{"compound": "TlRu(PO4)2", "space_group": "R-3", "method": "r2SCAN", "modulus of the Ru atomic spin moment with SO coupling [μB]": 1.49}
{"compound": "Li3Mn2USe6", "space_group": "C2/m", "method": "r2SCAN", "modulus of the Mn atomic spin moment with SO coupling [μB]": 4.40, "modulus of the U atomic spin moment with SO coupling [μB]": 1.43, "total spin magnetization with SOC [μB per formula unit]": 10.94}
{"compound": "K3U2TiS6", "space_group": "C2/m", "method": "r2SCAN", "modulus of the U atomic spin moment with SO coupling [μB]": 2.20, "modulus of the Ti atomic spin moment with SO coupling [μB]": 1.29, "total spin magnetization with SOC [μB per formula unit]": 6.77}
{"compound": "CuMnInTe3", "space_group": "Cm", "method": "r2SCAN+rVV10", "modulus of the Mn atomic spin moment with SO coupling [μB]": 4.30}
{"compound": "Rh2NiSb", "space_group": "Pmmn", "method": "r2SCAN", "modulus of the Rh atomic spin moment with SO coupling [μB]": 0.16, "modulus of the Ni atomic spin moment with SO coupling [μB]": 0.65, "total spin magnetization with SOC [μB per formula unit]": 0.90}
{"compound": "Ta4MoFe3", "space_group": "Pmmm", "method": "r2SCAN", "modulus of the Fe atomic spin moment with SO coupling [μB]": 1.61}
{"compound": "Na2NpVO6", "space_group": "C2/m", "method": "r2SCAN", "modulus of the Np atomic spin moment with SO coupling [μB]": 0.90, "modulus of the V atomic spin moment with SO coupling [μB]": 0.71}
{"compound": "HfZrTi", "space_group": "P63/mmc", "method": "r2SCAN", "modulus of the Ti atomic spin moment with SO coupling [μB]": 0.42}
{"compound": "Rb2PaI5Cl", "space_group": "I4mm", "method": "r2SCAN+rVV10", "modulus of the Pa atomic spin moment with SO coupling [μB]": 0.87}
{"compound": "MgNi(TeO3)2", "space_group": "C2/c", "method": "r2SCAN+U", "modulus of the Ni atomic spin moment with SO coupling [μB]": 1.70}
{"compound": "Sr2NiPt4Si3", "space_group": "P-4m2", "method": "r2SCAN", "modulus of the Ni atomic spin moment with SO coupling [μB]": 0.56}
{"compound": "Ce2Ir3Si5", "space_group": "Ibam", "method": "r2SCAN", "modulus of the Ce atomic spin moment with SO coupling [μB]": 0.60}
{"compound": "SrEuTe2", "space_group": "R-3m", "method": "r2SCAN+rVV10", "modulus of the Eu atomic spin moment with SO coupling [μB]": 6.87, "total spin magnetization with SOC [μB per formula unit]": 6.98}
{"compound": "Na3ScU2S6", "space_group": "C2/m", "method": "r2SCAN", "modulus of the Sc atomic spin moment with SO coupling [μB]": 0.17, "modulus of the U atomic spin moment with SO coupling [μB]": 2.35, "total spin magnetization with SOC [μB per formula unit]": 5.77}
{"compound": "In3WO7", "space_group": "P1", "method": "r2SCAN+U", "modulus of the W atomic spin moment with SO coupling [μB]": 0.37}
{"compound": "KCrSnTe3", "space_group": "P21/m", "method": "r2SCAN+rVV10", "modulus of the Cr atomic spin moment with SO coupling [μB]": 3.23, "modulus of the Te atomic spin moment with SO coupling [μB]": 0.10}
{"compound": "HfTiAs", "space_group": "Pnma", "method": "r2SCAN", "modulus of the Ti atomic spin moment with SO coupling [μB]": 0.26}
{"compound": "NiTaO4", "space_group": "I41md", "method": "r2SCAN+U", "modulus of the Ni atomic spin moment with SO coupling [μB]": 1.16, "total spin magnetization with SOC [μB per formula unit]": 1.00}
{"compound": "MgTiIrIn", "space_group": "P4mm", "method": "r2SCAN", "modulus of the Ti atomic spin moment with SO coupling [μB]": 0.20}
{"compound": "FeRhIr2", "space_group": "I-4m2", "method": "r2SCAN", "modulus of the Fe atomic spin moment with SO coupling [μB]": 3.22}
{"compound": "CrPdAu2", "space_group": "P4/mmm", "method": "r2SCAN", "modulus of the Cr atomic spin moment with SO coupling [μB]": 3.81}
{"compound": "Li2PuTiF8", "space_group": "I-4", "method": "r2SCAN+U", "modulus of the Pu atomic spin moment with SO coupling [μB]": 4.29, "modulus of the Ti atomic spin moment with SO coupling [μB]": 0.79, "total spin magnetization with SOC [μB per formula unit]": 5.85}
{"compound": "CaMgIr4", "space_group": "F-43m", "method": "r2SCAN", "modulus of the Ir atomic spin moment with SO coupling [μB]": 0.13, "total spin magnetization with SOC [μB per formula unit]": 0.50}
{"compound": "PbMnGe2Cl8", "space_group": "P-1", "method": "r2SCAN+U+rVV10", "modulus of the Mn atomic spin moment with SO coupling [μB]": 4.46}
{"compound": "CrRh6Ir2", "space_group": "C2/m", "method": "r2SCAN", "modulus of the Cr atomic spin moment with SO coupling [μB]": 2.45, "modulus of the Rh atomic spin moment with SO coupling [μB]": 0.08, "modulus of the Ir atomic spin moment with SO coupling [μB]": 0.16}
{"compound": "SnV4Se8", "space_group": "F-43m", "method": "r2SCAN", "modulus of the V atomic spin moment with SO coupling [μB]": 1.84, "total spin magnetization with SOC [μB per formula unit]": 7.72}
{"compound": "Tl2TcI4Cl2", "space_group": "C2/m", "method": "r2SCAN+rVV10", "modulus of the Tc atomic spin moment with SO coupling [μB]": 2.01}
{"compound": "LiTlPu2O8", "space_group": "Cmmm", "method": "r2SCAN", "modulus of the Pu atomic spin moment with SO coupling [μB]": 1.71}
{"compound": "NiPtAu", "space_group": "I4mm", "method": "r2SCAN", "modulus of the Ni atomic spin moment with SO coupling [μB]": 0.92, "modulus of the Pt atomic spin moment with SO coupling [μB]": 0.25}
{"compound": "BaSrCu3AmO6", "space_group": "P4mm", "method": "r2SCAN", "modulus of the Am atomic spin moment with SO coupling [μB]": 5.17}
{"compound": "PbMgPuO6", "space_group": "P-31c", "method": "r2SCAN", "modulus of the Pu atomic spin moment with SO coupling [μB]": 1.11}
{"compound": "RbScPuCl6", "space_group": "P-31c", "method": "r2SCAN+rVV10", "modulus of the Sc atomic spin moment with SO coupling [μB]": 0.25, "modulus of the Pu atomic spin moment with SO coupling [μB]": 5.05, "total spin magnetization with SOC [μB per formula unit]": 5.86}